GGA-PBEsol run on SnSi5 in I-4m2, tetragonal finished: unit-cell volume = 265.7 Å³, number of atoms in the cell = 12
GGA-PBE run on Pt2Ga3 in P-3m1 finished: volume of the conventional unit cell (Z = 1) = 85.09 Å³
r²SCAN run on Ba2CuO2(BO3) in C2/m finished: unit cell volume (Z = 4) = 591.1 Å³
MEAM (force field) run on Ni7Co in R-3m finished: conventional cell volume (hexagonal axes, 24 atoms) = 262.9 Å³
r²SCAN run on Hf5Si4 in P63/mcm finished: cell volume = 316.6 Å³, number of formula units Z = 2, volume per atom = 17.59 Å³
HSE run on Cs4Mg2Cd2As3P in Fmm2, orthorhombic finished: volume of the conventional unit cell = 1509 Å³, number of formula units Z = 4
r²SCAN run on In2AlSbAs2 in Cm finished: volume of the conventional unit cell = 341.9 Å³, number of formula units Z = 2
r²SCAN run on D022-TiGa3 finished: unit-cell volume (8 atoms) = 123.6 Å³
r²SCAN run on V2Mn3CoGa2 in R3m, rhombohedral finished: conventional cell volume (hexagonal axes, 24 atoms) = 320.9 Å³
vdW-DF-cx run on NbO2 in R3m, rhombohedral finished: unit cell volume (hexagonal axes) = 114.0 Å³, number of atoms in the cell = 9, volume per atom = 12.66 Å³
LDA run on Al2AsSb in R3m, rhombohedral finished: cell volume V (hexagonal axes, 12 atoms) = 303.8 Å³
HISS+SOC run on In5AlAs2Sb4 in P3m1, trigonal finished: conventional cell volume = 373.0 Å³, number of atoms in the cell = 12
r²SCAN run on ZnInGeAs3 in C222 finished: unit cell volume (Z = 4) = 586.8 Å³
SevenNet-l3i5 (machine-learned potential) run on LaAgO3 in Pm-3m, cubic finished: unit-cell volume (Z = 1) = 69.29 Å³
r²SCAN run on CoPt3 in Pmmm, orthorhombic finished: volume of the conventional unit cell (Z = 1) = 57.76 Å³
GGA-PBEsol run on SnGeSSe in Pmmn, orthorhombic finished: volume of the conventional unit cell = 180.8 Å³, number of formula units Z = 2, volume per atom = 22.60 Å³
HSEsol run on Cs2WO4 in Pnma, orthorhombic finished: conventional cell volume = 642.0 Å³, number of atoms in the cell = 28
r²SCAN run on La3GdW6O24 in C2 finished: unit cell volume (Z = 2) = 1005 Å³
HSE run on KNbO3 in P4mm finished: cell volume = 64.69 Å³, number of atoms in the cell = 5
LDA run on Rb3TaS2Se2 in Fmm2, orthorhombic finished: cell volume (32 atoms) = 1002 Å³
GGA-PBEsol run on HfRu2B2 in I4/mmm, tetragonal finished: unit cell volume = 118.5 Å³, number of atoms in the cell = 10
PET-OMAD-S (machine-learned potential) run on Ga3AlN4 in Pm, monoclinic finished: unit cell volume = 89.22 Å³, number of formula units Z = 1, volume per atom = 11.15 Å³
r²SCAN run on SrVO2H in P4/mmm, tetragonal finished: unit-cell volume (5 atoms) = 56.77 Å³
r²SCAN run on NbMnAl2 in Imm2, orthorhombic finished: unit cell volume = 112.3 Å³, number of atoms in the cell = 8